DFT results

Sc<sub>4</sub>PtZn<sub>3</sub> (space group Pmmm) by r2SCAN (remark: metallic, and in good metals electrons carry most of the heat) => ratio of bulk to shear moduli (K/G) 1.81, longitudinal acoustic velocity 5.04 km/s, transverse acoustic velocity 2.84 km/s, average sound velocity 3.16 km/s, Debye temperature 358 K, minimal lattice thermal conductivity (k<sub>min</sub>) 0.86 W m-1 K-1
Mg<sub>2</sub>PdO<sub>3</sub> (space group Immm), on the lattice of Mg2NiO3 by PBEsol+DMFT => calculated E<sub>gap</sub> 0.77 eV
chalcopyrite cadmium germanium phosphide, F<sub>P</sub>, 1 in 16 by TPSSh => calculated largest spacing between adjacent energy levels near the Fermi level 1.048 eV, calculated occupied-unoccupied gap 1.048 eV; vs experimental value: undoped CdGeP2 (I-42d): band gap = 1.8 eV
I-42d CuInS2(110) on Pnma YF3(010) by r²SCAN+rVV10 with HSE06 band edges => VBO (CuInS<sub>2</sub> − YF<sub>3</sub>) 5.30 eV, CBO (CuInS<sub>2</sub> − YF<sub>3</sub>) -3.83 eV
Ca<sub>4</sub>LaO(BO<sub>3</sub>)<sub>3</sub> (lanthanum calcium oxyborate) (space group Cm), Mg<sub>La</sub>, in the growth that favours it most by r²SCAN with HSE06 band edges => formation energy in the +2 charge state with the Fermi level at the valence band maximum 2.03 eV, formation energy in the 0 charge state with the Fermi level at the valence band maximum 2.09 eV, formation energy in the -1 charge state with the Fermi level at the valence band maximum 3.55 eV
TlHBr (space group Immm) by r²SCAN+rVV10 => hole density-of-states effective mass 1.7 m₀, effective density of states at the valence band edge at 300 K 5.5e+19 per cm³, energy offset between the first and second valence bands 0.23 eV
CoFeP2O7 (space group P1) by HSE06 => magnitude of the largest Fe magnetic moment within atomic spheres 3.46 μB, magnitude of the largest Co magnetic moment within atomic spheres 2.62 μB
CsRbSbF<sub>5</sub> (space group Amm2) by PBEsol => min. optical phonon freq. at Γ (imag. as negative) 23.82 1/cm, direction-averaged optical dielectric constant 2.466, zero-frequency electronic refractive index (directional average) 1.570
MnRhSe<sub>2</sub> (space group Pmm2) by r²SCAN+rVV10 => centre-to-centre layer separation in the crystal 5.45 angstrom, minimum interatomic separation between neighbouring layers 3.67 angstrom
LiCdBO<sub>3</sub> (lithium cadmium borate) (space group P-1), (110) surface, 8.8 Å film by PBEsol => CBM depth below vacuum 2.93 eV
CaRuPd<sub>2</sub>Ga<sub>4</sub> (space group R-3m) by HSE06 => electronic DOS in a window of about ±0.4 eV centered on the Fermi energy 0.297 states/eV per atom
MnPt<sub>3</sub>O<sub>8</sub> (space group R-3m), at 300 K by r²SCAN+rVV10 => median phonon group velocity (heat-carrying modes, κ<sub>max</sub> direction) 2.9 km/s, median lifetime of phonons carrying heat along the best-conducting direction 43 ps
amorphous Ge<sub>0.26</sub>As<sub>0.06</sub>Sb<sub>0.1</sub>Te<sub>0.244</sub>Se<sub>0.336</sub> by HSE06 (remark: a learned potential made the glass) => calculated E<sub>g</sub> (without band tails) 1.591 eV
LaRhSi<sub>3</sub> (001) (space group I4mm), outermost layer La, subsurface Si and, on the other side, outermost layer Rh, subsurface 2 Si by r2SCAN => averaged surface energy E<sub>surf</sub> 1.61 J m⁻², mean direction-averaged surface stress (tensile positive) 1.0 N/m
MgZrZn<sub>2</sub> (110) (space group Fm-3m), 6.9 Å film by HSE06 => E<sub>vac</sub> − E<sub>F</sub> 4.45 eV
C₆H₁₈AlCl₃N₂ (space group Pnma), +2% uniaxial strain along [100], other dimensions held by HSE06+D3 (remark: doubtful) => directionally averaged hole effective mass (harmonic mean) 3.075 m₀